{"compound": "Rb2CoF6", "space_group": "No. 225", "system": "uniaxial strain ∥ [001]: -1.2%", "method": "PBEsol", "net magnetic moment μ [μ_B/atom]": 0.11}
{"compound": "NiPd3", "space_group": "No. 194", "method": "r2SCAN", "principal EFG component V_zz at the Ni site [×10²¹ V/m²]": -0.29, "EFG asymmetry parameter η at the Ni site": 0.00, "Ni quadrupolar coupling constant C_Q (absolute value) [MHz]": 1.13, "highest zero-field quadrupole resonance frequency of the Ni nuclei [MHz]": 0.565}
{"compound": "C11H12Cl2N2OS", "space_group": "No. 2", "method": "r²SCAN+rVV10 shifted to the HSE06 gap", "refractive index at 589 nm for light polarized at 43° to b": 1.75, "refractive index at 589 nm for light polarized at 54° to b": 1.77, "index of refraction at 589 nm for light polarized 44° from the c-axis": 1.92}
{"compound": "Li8Hg3", "space_group": "R-3m", "method": "r2SCAN", "worst-axis resistivity scaling figure of merit ρ_0 × λ [×10⁻¹⁶ Ω m²]": 16.1}
{"compound": "La2Ir2Ni", "space_group": "No. 71", "system": "+4.5% (001) biaxial strain, out-of-plane dimension fixed", "method": "PBEsol", "D(E) averaged from about 0.2 eV below to about 0.2 eV above E_F [states/eV per atom]": 0.544, "strain energy per atom [meV atom⁻¹]": 69.67, "mean in-plane stress σ_∥ (positive = tensile) [GPa]": 10.77}
{"compound": "BeZn4SeTe4", "space_group": "Imm2", "system": "+1.5% biaxial strain in the (001) plane", "method": "r²SCAN+SOC", "calculated band gap [eV]": 1.73}
{"compound": "Tl(0001)–baddeleyite-type HfO2(111) interface", "method": "r²SCAN+rVV10 with HSE06 band edges", "Φ_Bn [eV]": 1.26}
{"compound": "Nb3Co3C", "space_group": "Fd-3m", "system": "(111) surface", "method": "r2SCAN", "surface energy per unit area [J/m2]": 2.40}
{"compound": "TaNb3C4", "space_group": "Pm-3m", "method": "SevenNet-0 (machine-learned potential)", "remark": "without LO-TO splitting", "highest optical phonon frequency at Γ [1/cm]": 489}
{"compound": "BaSr4Te5", "space_group": "I4/mmm", "method": "r²SCAN+rVV10 shifted to the HSE06 gap", "refractive index n (λ → ∞)": 2.33, "high-frequency dielectric constant ε_∞": 5.43, "index of refraction at 589 nm": 2.51, "long-wavelength Δn": 0.001, "birefringence (λ = 589 nm)": 0.003, "direct-transition absorption onset at α = 1 × 10⁴ cm⁻¹ [eV]": 2.93}
{"compound": "Hf2PtS2Se4", "space_group": "No. 8", "system": "uniaxially strained by +2% along [001], zero transverse strain", "method": "HSE06+D3(BJ)", "effective mass of electrons [m₀]": 1.32}
{"compound": "CoPd3Ni4", "space_group": "No. 139", "system": "(100) slab, film 9.2 angstroms in thickness", "method": "HSE06", "remark": "doubtful: the cells may be in different spin or electronic states, so their differences needn't come from the stated change", "WF [eV]": 4.43}
{"compound": "NiO", "space_group": "Fm-3m", "measured": "density 6.898 g/cm³ (bunsenite)", "method": "r²SCAN+U+rVV10", "calculated density [g/cm3]": 6.84, "formation energy with respect to competing phases [meV atom⁻¹]": -96}
{"compound": "InAl2As3", "space_group": "Cc", "system": "Tm on In's site, in the growth that favours it most", "method": "r²SCAN+rVV10 with HSE06 band edges", "defect formation energy at mid-gap [eV]": 1.89}
{"compound": "ramanite-(Cs) (CsB5O6(OH)4·2H2O)", "method": "r²SCAN+rVV10", "mean atoms-in-molecules (AIM) charge on Cs [e]": 0.92, "mean atoms-in-molecules (AIM) charge on H [e]": 0.64, "mean atoms-in-molecules (AIM) charge on B [e]": 2.43, "mean atoms-in-molecules (AIM) charge on O [e]": -1.52}
{"compound": "AgBS2", "space_group": "No. 161", "method": "r2SCAN", "remark": "signs depend on the cell's orientation", "linear electro-optic coefficient r22 [pm/V]": -2.45, "linear electro-optic coefficient r51 [pm/V]": 2.34, "linear electro-optic coefficient r13 [pm/V]": 1.20, "linear electro-optic coefficient r33 [pm/V]": -0.79}